We ran anisotropic Eliashberg theory in r2SCAN on Zr5N4 (space group I4/m) (spin-orbit: if heavy) and found that its r2SCAN superconducting critical temperature from the anisotropic Eliashberg equations with any spin–orbit coupling (SOC) correction applied is 13.3 K.
We ran anisotropic Eliashberg theory in r2SCAN on NbMo2C2 (space group R-3m, no. 166) (spin-orbit: if heavy) and found that its r2SCAN superconducting critical temperature from the anisotropic Eliashberg equations with any spin–orbit coupling (SOC) correction applied is 9.1 K.
We ran anisotropic Eliashberg theory in r2SCAN on Nb4C2NCl2 (space group P-3m1, no. 164) (spin-orbit: if heavy) and found that its r2SCAN superconducting critical temperature from the anisotropic Eliashberg equations with any spin–orbit coupling (SOC) correction applied is 19.3 K.